Calculated properties

When Zr2TeI2 (R3m, No. 160) is calculated with rev-vdW-DF2, the total magnetic moment per formula unit is 0.00 μB.